Computed values

r²SCAN predicts that orthorhombic InP$_4$N$_7$ (Pmn2$_1$, no. 31) has a maximum longitudinal piezoelectric stress coefficient of 0.36 C m⁻², a highest longitudinal piezoelectric charge constant d of 1.3 pC/N, a largest shear component of the piezoelectric strain tensor of 2.2 pC/N, an unsigned hydrostatic piezo coefficient d$_h$ of 3.6 pC/N, a highest longitudinal piezoelectric coefficient g of 11.4 mV m/N and a max. thickness-mode k² of 0.4 %.
r²SCAN+rVV10 shifted to the HSE06 gap gives cubic cesium sodium promethium chloride (Cs$_2$NaPmCl$_6$) (Fm$\bar{3}$m, no. 225) a direct absorption edge (α = 10 μm⁻¹) of 6.63 eV, a direct contribution to the absorption coefficient at 589 nm of 0.00 per μm and an ideal PCE at 0.5 μm absorber thickness (direct transitions only) of 0.0 %.
r²SCAN+rVV10 gives monoclinic hafnium tantalum selenide (HfTaSe$_4$) (C2/m, no. 12) an unscreened free-electron (Drude) plasma energy of 3.48 eV, a minimum principal-axis bare plasma energy ħω_p,min of 1.10 eV, a lowest plasmon excitation energy of 20.19 eV, a solar absorptance α$_s$ (opaque) of 62 %, a daylight transmission at 10 nm thickness of 48 % and a width of the hyperbolic frequency range of 0.57 eV.
r²SCAN+rVV10 predicts that monoclinic C$_{19}$H$_{11}$NO$_2$ (Pc, no. 7) has a calculated E$_g$ of 1.64 eV.
HSE06 gives a slab model of the (100) surface of Sc$_5$SbSe$_5$ (around 12 Å in thickness, indices relative to the ordered structure's axes, outermost Sc exchanged for In) a calculated E$_g$ of 0.00 eV.
r²SCAN predicts that monoclinic Mg$_4$NF$_5$ (C2/m, no. 12) has a n(N 2p) per atom summed over filled states of 5.2, a normalized first moment of the occupied N 2p projected density of states about the VBM of -1.58 eV, a n(F 2p) per atom summed over filled states of 5.8 and a normalized first moment of the occupied F 2p projected density of states about the VBM of -6.50 eV.
r²SCAN and r²SCAN+rVV10 gives zinc-blende cadmium telluride a largest component of the Pockels tensor of 6.51 pm/V, a maximum n³r of 133 pm/V, a maximum electro-optic figure of merit n³r/ε (ε along the field) of 12.8 pm/V and a refractive index of 2.736. Measurements on CdTe (F-43m) find a refractive index of 2.6 (approximate).
HSE06 gives carbon on the oxygen site in amorphous Al$_3$NO$_3$ (remark: this method missed its lab check in oxides; a learned potential made the glass) a std. dev. over sites, vertical level vs. VBM, +2 → +1 of 0.66 eV, a std. dev. over sites, vertical level vs. VBM, +1 → 0 of 0.45 eV, a std. dev. over sites, vertical level vs. VBM, 0 → +1 of 0.17 eV, a std. dev. over sites, vertical level vs. VBM, -1 → 0 of 0.43 eV and a std. dev. over sites, vertical level vs. VBM, -2 → -1 of 0.36 eV.
HSE06+SOC predicts that mobile electrons in monoclinic potassium selenide (KSe$_3$) (C2, no. 5) has a Seebeck coefficient at 600 K and a carrier concentration of 1e+18 cm⁻³ of -615 uV/K, a Seebeck coefficient at 600 K and a carrier concentration of 1e+19 cm⁻³ of -419 uV/K, a Seebeck coefficient at 600 K and a carrier concentration of 1e+20 cm⁻³ of -238 uV/K and a Seebeck coefficient at 600 K and a carrier concentration of 1e+21 cm⁻³ of -88 uV/K.
r²SCAN+rVV10 gives monoclinic bismuth hafnium selenide (BiHfSe) (C2/m, no. 12) a calculated energy gap including spin-orbit interaction of 0.00 eV.
r²SCAN+SOC gives hexagonal manganese rhodium germanide (MnRhGe) (P6$_3$/mmc, no. 194) an orbital magnetic moment of rhodium with spins along c of 0.002 Bohr magnetons and a Rh orbital magnetic moment (spin quantization axis along a) of 0.005 Bohr magnetons.
r²SCAN predicts that CuGe2SiP4 (I-42m) has an avg. Bader vol. (Cu) of 14.2 Å3, an avg. Bader vol. (Ge) of 17.3 Å3, an avg. Bader vol. (Si) of 9.1 Å3 and an avg. Bader vol. (P) of 23.8 Å3.
r²SCAN predicts that tetragonal WGe$_2$ (tungsten digermanide) (I4/mmm, no. 139) has a lowest q = 0 optical phonon frequency ν$_{opt}$ (minus sign if imaginary) of 167.9 1/cm.
r²SCAN+rVV10 predicts that amorphous GeTeS (atomic ratio Ge:Te:S = 5:45:50) (remark: a learned potential made the glass; this method failed its lab check; its conductivities tend to be low) has a thermal conductivity at 100 K from Allen-Feldman theory of 0.133 W/mK, a thermal conductivity at 150 K from Allen-Feldman theory of 0.140 W/mK, a thermal conductivity at 200 K from Allen-Feldman theory of 0.143 W/mK, a thermal conductivity at 250 K from Allen-Feldman theory of 0.144 W/mK, a thermal conductivity at 400 K from Allen-Feldman theory of 0.146 W/mK and a thermal conductivity at 500 K from Allen-Feldman theory of 0.146 W/mK.
r²SCAN gives tetragonal barium neodymium cobalt sulfide (BaNd$_2$CoS$_5$) (I4/mcm, no. 140) (temperature: 600 K) a median heat-carrier MFP of 8.1 nm, a median group velocity of heat-carrying phonons of 2.4 km/s and a median relaxation time of heat-carrying phonons of 3.3 ps.
r²SCAN+rVV10 predicts that amorphous Zn$_{33.4}$W$_{6.4}$In$_3$O$_{57.2}$ (remark: a learned potential made the glass; this method failed its lab check; its conductivities tend to be low) has a thermal conductivity at 100 K from Allen-Feldman theory of 0.427 W/mK, a thermal conductivity at 150 K from Allen-Feldman theory of 0.543 W/mK, a thermal conductivity at 200 K from Allen-Feldman theory of 0.620 W/mK, a thermal conductivity at 250 K from Allen-Feldman theory of 0.673 W/mK, a thermal conductivity at 400 K from Allen-Feldman theory of 0.753 W/mK and a thermal conductivity at 500 K from Allen-Feldman theory of 0.777 W/mK.
r²SCAN predicts that orthorhombic scandium hafnium nickel silicide (ScHf$_2$Ni$_4$Si$_4$) (Immm, no. 71) has a small-sphere absorption in water over the 400–700 nm range of 13 μm²/μm³ and a small-sphere absorption in water over the 700–1350 nm range of 4.1 μm²/μm³.
HSE06 predicts that C₂H₃AgN₄ (C2/c) has a calculated minimum direct energy gap of 4.89 eV and a calculated energy gap including spin-orbit interaction of 4.85 eV.
r²SCAN+rVV10 with HSE06 band edges gives the hexagonal CuI(10$\bar{1}$0)/orthorhombic CaSO$_4$(100) interface a valence-band offset (CuI minus CaSO$_4$) of 3.58 eV and a conduction-band offset (CuI minus CaSO$_4$) of -2.05 eV.
r²SCAN predicts that trigonal scandium hafnium nitride (ScHfN) (P3m1, no. 156) has an unscreened free-electron (Drude) plasma energy of 3.26 eV, a minimum principal-axis bare plasma energy ħω_p,min of 2.37 eV, a lowest plasmon excitation energy of 14.11 eV, a solar absorptance α$_s$ (opaque) of 54 %, a daylight transmission at 10 nm thickness of 39 % and a width of the hyperbolic frequency range of 0.00 eV.
r²SCAN+rVV10 gives cubic Tl$_2$HfCl$_6$ (thallium hafnium chloride) (Fm$\bar{3}$m, no. 225) a closest Hf–Cl contact distance of 2.44 angstrom and a closest Tl–Cl contact distance of 3.50 angstrom.
PBEsol predicts that rhombohedral HgMg$_3$S$_3$Se (R3m, no. 160) has a lowest q = 0 optical phonon frequency ν$_{opt}$ (minus sign if imaginary) of 27.53 1/cm.
r²SCAN+rVV10 predicts that P-3m1 Ag2F(01-11) on Pm-3m TmIn3(110) has a work of separation per unit area of 2.71 J m-2, a minimum atom–atom distance between film and substrate of 2.06 angstrom and a contact potential difference Φ(Ag$_2$F) − Φ(TmIn$_3$) of 1.15 eV.
r²SCAN predicts that hexagonal intermetallic LaCo$_4$Ga (P6/mmm, no. 191) has a mean Bader charge on lanthanum atoms of 1.39 e, a mean Bader charge on cobalt atoms of -0.29 e and a mean Bader charge on gallium atoms of -0.23 e.
r²SCAN gives monoclinic yttrium gold silicide (YAuSi$_3$) (P2/m, no. 10) a V$_{zz}$(Y) of 1.59 ×10²¹ V/m² and a η$_Q$(Y) of 0.14.
MACE-MPA-0 (machine-learned potential) predicts that tetragonal intermetallic FeIr$_4$Al$_3$ (P4/mmm, no. 123) (remark: without LO-TO splitting) has an ω$_{max}$(Γ) of 366 1/cm.
r²SCAN gives monoclinic KCN (potassium cyanide) (Cc, no. 9) a V$_{zz}$(N) of -9.32 ×10²¹ V/m², a η$_Q$(N) of 0.02, a magnitude of e²qQ/h at the N site of 4.61 MHz and a maximum nitrogen nuclear quadrupole resonance (NQR) frequency of 3.48 MHz.
HSE06 gives rhombohedral GdScO$_3$ (gadolinium scandate) (R$\bar{3}$, no. 148) a calculated minimum direct energy gap of 6.16 eV.
r²SCAN+SOC predicts that hole-type charge carriers in orthorhombic Li$_2$VO$_2$(PO$_4$) (Pna2$_1$, no. 33) (remark: The holes are so heavy that they may hop rather than move in bands, which the calculation assumes) has a (S²σ/τ)_max at T = 300 K of 8.7 ×10¹⁰ W/(m K² s), a (S²σ/τ)_max at T = 600 K of 8.9 ×10¹⁰ W/(m K² s) and a (S²σ/τ)_max at T = 900 K of 9.3 ×10¹⁰ W/(m K² s).
r²SCAN+rVV10 shifted to the HSE06 gap gives monoclinic thallium neptunium bromide (Tl$_3$NpBr$_7$) (Cm, no. 8) a n(0) of 2.16, an optical permittivity ε$_{opt}$ of 4.66, an index of refraction at 589 nm of 2.52, a Δn(λ → ∞) of 0.072, a Δn at 589 nm of 0.381 and a direct absorption edge (α = 1 μm⁻¹) of 2.04 eV.
r²SCAN+SOC predicts that mobile electrons in monoclinic Ba$_2$GeO$_2$S$_2$ (P2$_1$/m, no. 11) has a peak thermoelectric power factor per relaxation time at 300 K for a thermopower magnitude of 100 μV/K or more of 3.9 ×10¹⁰ W/(m K² s), a peak thermoelectric power factor per relaxation time at 600 K for a thermopower magnitude of 100 μV/K or more of 12 ×10¹⁰ W/(m K² s) and a peak thermoelectric power factor per relaxation time at 900 K for a thermopower magnitude of 100 μV/K or more of 29 ×10¹⁰ W/(m K² s).
r²SCAN+rVV10 gives monoclinic C$_{10}$H$_{10}$CdCl$_2$N$_2$ (P2$_1$/c, no. 14) a n(N 2p) per atom summed over filled states of 3.6, a normalized first moment of the occupied N 2p projected density of states about the VBM of -3.96 eV, a n(H 1s) per atom summed over filled states of 0.7, a normalized first moment of the occupied H 1s projected density of states about the VBM of -5.60 eV, a n(Cd 4d) per atom summed over filled states of 10 and a normalized first moment of the occupied Cd 4d projected density of states about the VBM of -6.20 eV.